Compound; Symmetry; Functional; Energy above hull [meV/atom]; Cohesive energy [eV/atom]; States at Fermi level [per eV per atom]; Unenhanced Sommerfeld coefficient [mJ/(mol K²)]; Density [g/cm³]
Al2Ge3Sr3; Cmcm; r²SCAN; 30; 3.59; 0.09; 1.68; 4.30